Simulation summary

Formula	Space group	Case	Method	Remark	Result
CaK6Cl8	Fm-3m	-	r2SCAN+rVV10	-	electron band mass 0.48 m₀
Sr2Pd4Ge3Sb	P-4m2	-	r2SCAN meta-GGA	-	average Bader volume of Sr 18.5 Å3; average Bader volume of Pd 21.9 Å3; average Bader volume of Ge 19.5 Å3; average Bader volume of Sb 24.2 Å3
Ir2Hf	C2/m	-	r2SCAN meta-GGA	-	volume 16 Å3/atom
AgYBaS3	Cmcm	at 300 K	r2SCAN meta-GGA	-	phonon frequency at 50% of cumulative κ_lat (grain size 100 nm) 63 cm^-1; phonon frequency at 90% of cumulative κ_lat (grain size 100 nm) 144 cm^-1
K2Se(111) deposited on Sr3P2O8(0001)	-	-	r2SCAN+rVV10	-	W_sep 0.973 J/m^2; shortest film–substrate distance 2.74 Å; dipole-induced potential shift at the interface 0.297 eV
SnZn2In	Fm-3m	-	PET-OMAD-S (machine-learned potential)	-	formation energy 0.1 eV atom⁻¹
Pd3MnTe8	C2/m	-	r2SCAN+rVV10	-	formation energy -0.3 eV atom⁻¹
PbLiNaF6	P-31c	-	r2SCAN meta-GGA	-	volume 13 Å3/atom
FeSeO4F	C2/c	-	r2SCAN+U	-	E above hull 0.0 meV per atom; mass per unit volume 4.01 g/cm^3
TiSe5	Cmcm	electrons	r2SCAN with spin–orbit coupling	The undoped crystal's own electrons and holes change the coefficient by 10 μV/K or more up to 10¹⁹ per cm³ at 300 K, up to 10²⁰ at 600 K and up to 10²⁰ at 900 K, and the second set's often at heavier doping and lower temperature too. Those values hang on the gap, and on giving electrons and holes the same relaxation time. r2SCAN usually makes a gap too narrow	largest ratio of power factor to scattering time at 300 K 36 ×10¹⁰ W/(m K² s); largest ratio of power factor to scattering time at 600 K 69 ×10¹⁰ W/(m K² s); largest ratio of power factor to scattering time at 900 K 94 ×10¹⁰ W/(m K² s)
ZrHf2S4Te2	P3m1	-	DFT-LDA	-	density of states N(E) averaged over approximately EF ± 0.2 eV 0.250 states/eV per atom
Yb deposited on BAs(001)	-	-	r2SCAN with HSE06 band edges	this method failed a lab check: a barrier's change between two contacts on one III–V crystal; this method failed a lab check: a barrier's change between two nitrides or other such compounds on Si or Ge	n-SBH 1.25 eV; p-SBH 0.508 eV
ScNa3Sb2S6	C2/m	-	r2SCAN meta-GGA	-	hole effective mass at 2° from the a axis 0.25 m₀; b-axis hole mass mh,b 0.63 m₀; m* of holes at 2° from the normal to (001) 2.3 m₀
InFe3	Fm-3m	-	WC	-	formation energy 0.2 eV atom⁻¹
InTmBa2Se5	Cmc21	at 600 K	r2SCAN+rVV10	-	median velocity of phonons carrying heat along the best-conducting direction 1.3 km/s; median phonon lifetime (heat-carrying modes, κ_max direction) 5.2 ps
BaSiP2	I-42d	-	r2SCAN+rVV10	-	G 32.7 GPa; Young's modulus of elasticity 83.1 GPa; lateral contraction ratio ν 0.27; mass per unit volume 3.87 g/cm^3; bulk modulus under hydrostatic loading 55.5 GPa; elastic anisotropy index Aᵁ 0.42
CoIr2Y2	Immm	at 15 GPa	DFT-LDA	-	density of states N(E) averaged over approximately EF ± 0.2 eV 0.994 states/eV per atom; spin polarisation of the electronic states near the Fermi level -40.65 %; largest on-site spin moment 0.666 μB
Pd4Zn3Al	I4/mmm	-	HSE06 hybrid DFT	without LO-TO splitting	highest Γ-point phonon frequency 269 cm^-1
Yb4As2O	I4/mmm	-	r2SCAN meta-GGA	-	reflectivity for light of wavelength 450 nm 27 %; reflectivity for light of wavelength 550 nm 22 %; reflectivity for light of wavelength 633 nm 25 %; reflectivity for light of wavelength 650 nm 26 %
Al2P4S13	P-1	-	r2SCAN+rVV10	-	hole DOS mass mdh 4.6 m₀; hole effective density of states (Nv) at 300 K 2.5e+20 per cm³; energy spacing of the two uppermost valence bands 0.01 eV
HgCa4Br8	C2/m	-	r2SCAN+rVV10	-	electron effective mass along b 0.50 m₀; electron effective mass in a direction tilted 4 degrees from the c axis 2.4 m₀; conduction-band effective mass 4° off the bc-plane normal 3.5 m₀
PdCoTi	C2/m	-	r2SCAN meta-GGA	-	volume 14 Å3/atom
Mg2PH	R-3m	-	r2SCAN shifted to the HSE06 gap	-	long-wavelength refractive index 2.19; high-frequency dielectric constant ε∞ 4.79; refractive index at 589 nm 2.32; optical anisotropy Δn in the long-wavelength limit 0.209; optical anisotropy Δn (589 nm) 0.266; Abbe number 13
Sm3Sb5O12	I-43m	-	r2SCAN meta-GGA	signs depend on the cell's orientation	d14 6.7 pC/N
MnCo2Si	P4/mmm	neutral point defect V_Si, Si-rich	r2SCAN meta-GGA	ends as Co on Si's site beside a vacancy of Co	ΔEf without atomic relaxation 4.24 eV; change in total magnetization 2 μB
Al2Co5Zr	R-3m	-	MACE-MPA-0 (machine-learned potential)	-	GH 67.10 GPa; polycrystalline Young's modulus (Hill) 180.7 GPa; elastic tensor component C11 312.6 GPa; elastic tensor component C12 142.5 GPa; elastic tensor component C13 129.2 GPa; elastic tensor component C33 339.8 GPa
AlYO3 perovskite	-	-	r2SCAN meta-GGA	-	root-mean-square displacement of Y along one axis at 298 K 0.061 Å; root-mean-square displacement of Al along one axis at 298 K 0.056 Å; root-mean-square displacement of O along one axis at 298 K 0.066 Å
double perovskite La2MgGeO6	-	+3% uniaxial strain along [11-20]	r2SCAN meta-GGA	-	lattice parameter c 13.26 Å; mass per unit volume 6.561 g/cm^3; average nearest-neighbor distance ⟨dNN⟩ 2.023 Å; shortest bond length from O to its first coordination sphere 1.887 Å; longest O bond length in the first coordination shell 2.083 Å; mean ε_trans -0.704 %
GdNi2B2	C2/c	-	r2SCAN+DMFT at 600 K with a fixed double counting, paramagnetic	-	band gap of the paramagnetic state from DMFT 0.0 eV; ratio of the DMFT effective mass to the band mass 1.11; γ_DMFT per f.u. 5.5 mJ/(mol K²); maximum DMFT instantaneous local moment √⟨m_z²⟩ 1.04 μB; maximum persistent local magnetic moment along one axis in the paramagnetic state (DMFT) 0.05 μB
CsCu2SbCl6	R-3	-	r2SCAN+rVV10	-	E above hull 99 meV per atom; cohesive energy 3.07 eV atom⁻¹; mass per unit volume 3.14 g/cm^3; energy of formation including the spin-orbit interaction -1.098 eV atom⁻¹
Al4Zn2La	Cmmm	-	r2SCAN meta-GGA	-	bare conduction-electron plasma energy Ep 5.33 eV; lowest bare plasma energy over all polarisations 4.30 eV; lowest bulk plasmon energy 13.78 eV; plasmonic FOM (−Re ε/Im ε) at 633 nm 0.54; solar energy absorption of an opaque layer 28 %; luminous transmittance T_lum for a 10 nm thin film 14 %
In2Au3Pd3	Pmmm	-	r2SCAN meta-GGA	-	formation energy -0.4 eV atom⁻¹